At the r2SCAN with HSE06 band edges level, interstitial H in SrNb2O6 (P21/c) (remark: further charges may be stable) shows a zero-phonon line energy E_ZPL for capture of a hole by the defect with charge 0 of 4.08 eV. According to r2SCAN+rVV10, Pb2HgCl6 (Pnnm) has a ΔE_f of -1.2 eV per atom. According to r2SCAN+rVV10, Y8NiTe4Se3 (R-3m) has a mean atomic volume of 26 A^3/atom. According to r2SCAN+U+rVV10, TlCuHgCl5 (C2/c) has a net magnetic moment μ of 0.0 Bohr magnetons per atom. According to r²SCAN, YCu3Pd4O12 (Im-3) has a ΔE_f of -1.0 eV per atom. At the r²SCAN level, HfPt2Au (Pmmn) shows a ρλ along the worst axis of 20.1 ×10⁻¹⁶ Ω m². At the r²SCAN level, Cs3NaAg2H6 (P-3m1) shows an energy above the convex hull of 29 meV atom⁻¹, an atomisation energy per atom of 2.07 eV per atom and a crystallographic density D_x of 3.75 g/cm^3. According to r²SCAN, Mg2MoO4(SeO3) (P21) has a calculated lowest direct bandgap of 4.36 eV. According to AFQMC on cohesion (against r2SCAN+rVV10), anti-K2NiF4-type Ba4Sb2O has an auxiliary-field quantum Monte Carlo correction to the cohesive energy of -0.29 eV per atom. According to SCAN, rock-salt ytterbium monosulfide (Fm-3m) has a ΔE_f of -2.4 eV per atom. Experimentally, YbS (Fm-3m) has a formation enthalpy of -97.9 kcal/mol (298 K). At the r2SCAN+rVV10 level, Cs3Sn2I2Br5 (I4/mmm) shows an electron effective mass m_n* (density of states) of 0.73 mₑ, a N_C (300 K) of 1.6e+19 per cm³, an energy separation to the next conduction band of 0.00 eV, a valence-band hole effective mass of 0.17 mₑ, a hole density-of-states effective mass of 0.45 mₑ and a 300 K effective density of valence-band states N_V of 7.6e+18 per cm³. According to r²SCAN, Ba9Mg4N (I4/m) has a net magnetic moment μ of 0.0 Bohr magnetons per atom. At the r²SCAN level, TaVW4Mo2 (P-4m2) shows a mean atomic volume of 16 A^3/atom. According to r²SCAN, ZrTa2O7 (Cm) has a calculated band-gap energy of 3.4 eV. At the r2SCAN+rVV10 level, a tetragonal KAlF4 (001)/orthorhombic NaAlF4 (010) junction shows an ideal work of separation (W_sep) of 0.375 J m-2, a shortest film–substrate distance of 2.33 angstrom and an interface dipole Δ of -1.38 eV. According to r²SCAN, Mg3Ta2O8 (Cmce) has a second-order elastic constant C44 of 57.0 GPa, a second-order elastic constant C55 of 83.7 GPa and a second-order elastic constant C66 of 48.8 GPa.